compound, space group, functional, result
Zr3GeO8, I-42m, GGA-PBEsol, unit-cell volume (24 atoms) 260.7 Å³
Ge5Se4Te, "C2/m, no. 12", PET-OMat-S (machine-learned potential), unit-cell volume (20 atoms) 473.3 Å³
BiNbO4, Cmc21, HSE, unit-cell volume 335.3 Å³; number of formula units Z 4; volume per atom 13.97 Å³
ScInF6, "P-3m1, no. 164", SevenNet-l3i5+D3(BJ) (machine-learned potential), unit-cell volume 101.9 Å³; number of atoms in the cell 8